First-principles data

triclinic Cs4Te3SeS2 (P1) | DD-r²SCANH with spin-orbit coupling | calculated Eg 2.09 eV
monoclinic Ca2YNbO6 (C2/m) | r2SCAN | calculated Eg 3.78 eV
orthorhombic TiOI (Pmmn) | HSE06 | calculated Eg 1.74 eV
monoclinic Ag3GeF7 (Cm) | HSE06 | calculated Eg 2.56 eV
orthorhombic WMoO6 (Amm2) | GW (G0W0 from r²SCAN) | calculated Eg 3.01 eV
triclinic Ag3AuHg2O8 (P-1), -2% uniaxial strain along [100] | LDA | calculated Eg 0.66 eV
monoclinic La2SiO5 (C2/c) | HSE06 | calculated Eg 6.28 eV; vs experiment: La2SiO5 (P21/c): optical gap = 4.94 eV (undoped, indirect Tauc plot, diffuse reflectance)
orthorhombic PbHfS3 (Pnma) | HSEsol | calculated Eg 1.56 eV
monoclinic Zr2Ti2CrN5 (Cm), spins up-up-down | sX-LDA | calculated Eg 0.00 eV
triclinic MoNi4Pd2 (P1) | r2SCAN | calculated Eg 0.00 eV
Rb2CaV3F12 (R-3m) | HSE06 | calculated Eg 0.00 eV
hexagonal CdS, -0.5% uniaxial strain along [1-100] | PBEsol | calculated Eg 1.07 eV; vs experiment: unstrained CdS (hexagonal, P63mc): band gap = 2.42 eV
monoclinic Ag2Mg2TeO6 (C2/m) | GW (G0W0 from r²SCAN) | calculated Eg 3.20 eV
monoclinic NaLi2Ba3SbBi2 (Cm) | r²SCANh | calculated Eg 1.40 eV
HfRhPdAg (Pmmm) | SOGGA | calculated Eg 0.00 eV
tetragonal Li4Zn3 (I4/mmm) | SCAN | calculated Eg 0.00 eV
monoclinic Be2ZnSe3 (Cc), (010) facet, 5.6 Å film | PBEsol | calculated Eg 1.88 eV
tetragonal BeZn3Te4 (P-4m2) | HSE06 | calculated Eg 2.68 eV
monoclinic Rb3YCl6 (C2/c) | r²SCAN+rVV10 | calculated Eg 5.50 eV
Sr2NpPuN4 (P2/m) | HSE06 | calculated Eg 0.79 eV
rhombohedral In5N2P2Sb (R3m), at 2 GPa | HSE06 | calculated Eg 0.00 eV
hexagonal NdCuSi (P63/mmc) | r2SCAN (remark: 4f levels left out) | calculated Eg 0.00 eV
triclinic WNBr3 (P-1) | HSE06 | calculated Eg 2.18 eV
orthorhombic CsTlCu2Cl4 (I222), (010) facet, 7.9 Å film | HISS | calculated Eg 5.14 eV
triclinic Cs3NbF6 (P-1) | HSE06 | calculated Eg 2.38 eV
orthorhombic Pt2B (Pnnm) | MS2 | calculated Eg 0.00 eV
rhombohedral Zn2Al3GaO8 (R-3m) | HSE12s | calculated Eg 5.97 eV
rhombohedral NaCu2PdCl6 (R-3) | HSE06 | calculated Eg 0.00 eV
monoclinic C11H12O5 (Cc) | r²SCAN+rVV10 | calculated Eg 3.85 eV
Ge4S2SeTe (Cm) | WC | calculated Eg 0.20 eV
tetragonal CaPdIn5 (P4/mmm) | r2SCAN | calculated Eg 0.00 eV
monoclinic MgAl2TeO6 (C2/c) | HSE06 | calculated Eg 4.52 eV